Computed values

| crystal | symmetry | theory | unit cell volume (Z = 2) [Å³] | volume per atom [Å³] |
|---|---|---|---|---|
| Rb₄KAgTe₂H₂ | I4/mmm | PET-MAD-S 1.6 (machine-learned potential) | 625.2 | 31.26 |